Zn2Sn2SbP3 (#5) was studied in r2SCAN+rVV10, where its cell volume equals 388.8 Å³ and its number of formula units Z equals 2.

Nb2MoRu9 (P-3m1) was studied in r2SCAN-L, where its cell volume equals 175.1 Å³, its number of atoms in the cell equals 12 and its volume per atom equals 14.59 Å³.

Ti6N5 (#12) was studied in GGA-PBEsol, where its cell volume equals 222.6 Å³, its number of atoms in the cell equals 22 and its volume per atom equals 10.12 Å³.

Within MACE-MPA-0 (machine-learned potential), InGa3PAs2Sb (#6) is found to have a cell volume of 207.9 Å³ and a number of atoms in the cell of 8.

Within r2SCAN+U, Fr3WF8 (#121) is found to have a cell volume of 487.0 Å³, a number of formula units Z of 2 and a volume per atom of 20.29 Å³.

Within r2SCAN meta-GGA, Sc2Ir5SnSi2 (#127) is found to have a cell volume (Z = 2) of 314.6 Å³.

Within HSE06 hybrid DFT, MgCd4Se5 (I-4) is found to have a cell volume (20 atoms) of 567.8 Å³.

Within r2SCAN meta-GGA, Sr3Ga2 (P4/mbm) is found to have a cell volume (Z = 2) of 346.3 Å³ and a volume per atom of 34.63 Å³.

W3Mo3Co7 (R3m) was studied in DFT-LDA, where its cell volume (hexagonal axes) equals 469.3 Å³, its number of atoms in the cell equals 39 and its volume per atom equals 12.03 Å³.

Hf2CSb (#194) was studied in optB86b-vdW, where its cell volume (Z = 2) equals 137.8 Å³ and its volume per atom equals 17.22 Å³.

Within DFT-LDA, In6GaSb7 (#146) is found to have a cell volume (hexagonal axes) of 1391 Å³ and a number of atoms in the cell of 42.

Within GGA-PBEsol, TiNiGe (Pnma) is found to have a cell volume (Z = 4) of 162.1 Å³ and a volume per atom of 13.51 Å³.

ScMg2Pt (#225) was studied in r2SCAN meta-GGA, where its cell volume (Z = 4) equals 282.7 Å³.

Mn3FeB4 (#6) was studied in MACE-MPA-0 (machine-learned potential), where its cell volume (Z = 1) equals 63.11 Å³.

Be2Cd3S3Te2 (#160) was studied in PET-OMat-S (machine-learned potential), where its cell volume (hexagonal axes, 30 atoms) equals 745.5 Å³.

KMnS2 (#15) was studied in SevenNet-l3i5 (machine-learned potential), where its cell volume equals 383.0 Å³ and its number of atoms in the cell equals 16.

Within PET-OMat-S (machine-learned potential), In2TeS (#46) is found to have a cell volume of 490.7 Å³, a number of formula units Z of 4 and a volume per atom of 30.67 Å³.

Nb3VAu4 (#139) was studied in GGA-PBEsol, where its cell volume (Z = 2) equals 263.9 Å³.

Ca2CdSeO6 (#225) was studied in SCAN, where its cell volume equals 489.6 Å³ and its number of formula units Z equals 4.

Within r2SCAN meta-GGA, Ba2MgN6Ge6O6 (#148) is found to have a cell volume (hexagonal axes) of 927.1 Å³ and a number of atoms in the cell of 63.

LaCu2Au4 (#139) was studied in r2SCAN meta-GGA, where its cell volume equals 259.3 Å³ and its number of atoms in the cell equals 14.

Fe2MnSi (Ama2) was studied in r2SCAN meta-GGA, where its cell volume (Z = 4) equals 188.8 Å³.

Within r2SCAN+rVV10, C4H4BI3N2 (P-1) is found to have a cell volume of 473.9 Å³, a number of formula units Z of 2 and a volume per atom of 16.92 Å³.

Within HSE06 hybrid DFT, Pb4CdSe5 (#71) is found to have a cell volume (20 atoms) of 561.8 Å³.